Calculated properties

Q: What does r2SCAN+rVV10 shifted to the HSE06 gap give for triclinic C8H12NNaO10 in P-1, triclinic?
A: The refractive index at 589 nm (at 18° from a) is 1.53, the refractive index at 589 nm (perpendicular to the ac plane) is 1.79 and the refractive index at 589 nm (at 25° from c) is 1.81.

Q: What does r2SCAN+rVV10 shifted to the HSE06 gap give for tetragonal calcium lead chloride (CaPb2Cl6) in P42/mnm, tetragonal?
A: The refractive index at 589 nm (across c) is 1.92 and the refractive index at 589 nm (along c) is 1.97.

Q: What does r2SCAN+rVV10 shifted to the HSE06 gap give for orthorhombic cesium gold chloride (Cs4AuCl3) in Cmmm, orthorhombic?
A: The refractive index at 589 nm (along a) is 1.78, the refractive index at 589 nm (along b) is 1.78 and the refractive index at 589 nm (along c) is 1.79.

Q: What does r2SCAN shifted to the HSE06 gap + SOC give for trigonal sodium calcium bismuth bromide (NaCaBiBr6) in P-31c, trigonal?
A: The refractive index at 589 nm (across c) is 2.16 and the refractive index at 589 nm (along c) is 2.13.

Task: estimate the r2SCAN shifted to the HSE06 gap result for CuSnF6 in P-1.
Answer: refractive index at 589 nm (at 49° from a) 1.46, refractive index at 589 nm (at 31° from b) 1.48 and refractive index at 589 nm (at 49° from c) 1.49

Q: What does r2SCAN+rVV10 shifted to the HSE06 gap give for CsPt2Se3 in R-3m?
A: The refractive index at 589 nm (across c) is 4.33 and the refractive index at 589 nm (along c) is 2.70.

Task: estimate the r2SCAN+rVV10 shifted to the HSE06 gap result for tetragonal potassium mercury tin selenide (K2HgSnSe4) in I-42m, tetragonal.
Answer: refractive index at 589 nm (across c) 2.64 and refractive index at 589 nm (along c) 2.99

Q: What does r2SCAN shifted to the HSE06 gap give for triclinic Pd2OF2 in P1, triclinic?
A: The refractive index at 589 nm (at 26° from a) is 1.88, the refractive index at 589 nm (at 31° from c) is 2.43 and the refractive index at 589 nm (at 26° from b) is 2.80.

Task: estimate the r2SCAN+rVV10 shifted to the HSE06 gap result for Ag2SnTe3 in Cmc21.
Answer: refractive index at 589 nm (along a) 3.13, refractive index at 589 nm (along b) 3.10 and refractive index at 589 nm (along c) 3.10

Q: What does r2SCAN shifted to the HSE06 gap give for TiP2O7 in P21?
A: The refractive index at 589 nm (at 31° from c) is 1.76, the refractive index at 589 nm (along b) is 1.81 and the refractive index at 589 nm (at 16° from a) is 1.82.

Task: estimate the r2SCAN+U shifted to the HSE06 gap result for BaFe(AsO4)2 in C2.
Answer: refractive index at 589 nm (at 16° from a) 1.92, refractive index at 589 nm (along b) 1.95 and refractive index at 589 nm (at 38° from c) 2.77

Task: estimate the r2SCAN shifted to the HSE06 gap result for gamma′-V2O5.
Answer: refractive index at 589 nm (along a) 2.30, refractive index at 589 nm (along b) 2.49 and refractive index at 589 nm (along c) 2.32
In the lab, V2O5 (Pmmn) shows a refractive index of 2.42.

Task: estimate the r2SCAN+U+rVV10 shifted to the HSE06 gap result for trigonal titanium vanadium iodide (TiVI6) in P-31m, trigonal.
Answer: refractive index at 589 nm (across c) 3.11 and refractive index at 589 nm (along c) 2.47

Task: estimate the r2SCAN+U shifted to the HSE06 gap result for rhombohedral potassium chromium fluoride (KCrF6) in R-3, rhombohedral.
Answer: refractive index at 589 nm (across c) 1.74 and refractive index at 589 nm (along c) 1.75

Q: What does r2SCAN shifted to the HSE06 gap give for monoclinic Ti2O9P2 in C2/m, monoclinic?
A: The refractive index at 589 nm (at 52° from c) is 1.99, the refractive index at 589 nm (at 10° from a) is 2.03 and the refractive index at 589 nm (along b) is 2.06.

Task: estimate the r2SCAN+U shifted to the HSE06 gap result for monoclinic CsCeC2O6 in C2/c, monoclinic.
Answer: refractive index at 589 nm (at 20° from c) 1.59, refractive index at 589 nm (along b) 1.65 and refractive index at 589 nm (at 41° from a) 1.68